Simulation summary

When WC-type hafnium monosulfide is calculated with r2SCAN+rVV10, the total magnetic moment is 0.00 μB/formula unit.

We ran DFT (r2SCAN) on SnGa$_2$Ti$_3$ [Cmmm] and found that its magnetic moment is 0.00 μB per formula unit.

When Zr$_2$CS$_2$ [P-3m1] is calculated with r2SCAN+rVV10, the magnetic moment is 0.00 μB/formula unit.

We ran DFT (r2SCAN) on Re$_6$NbB$_3$ [P6$_3$mc] and found that its total magnetic moment is 0.00 μB per formula unit.

When FeBa$_2$O$_3$ [Immm] is calculated with r2SCAN+SOC (remark: other calculations of this phase find no net moment), the total magnetic moment per formula unit is 3.01 μB.

We ran DFT-PBE on barium indate [Ima2] and found that its magnetic moment is 0.00 μB per formula unit.

We ran DFT (r2SCAN) on Zn$_8$Co$_4$Y [I4/mmm] and found that its net moment per formula unit is 5.7 μB.

We ran PBE+U on Ti$_2$Co$_2$O$_7$ [Fdd2] and found that its total magnetic moment per formula unit is 0.00 μB.